| compound | symmetry | theory | result |
|---|---|---|---|
| F7KTi2 | C2 | r²SCAN+U | net magnetic moment 0.00 μB/formula unit |
| Pb2IBrF2 | P4mm | r²SCAN+rVV10 | net moment m per formula unit 0.00 μB |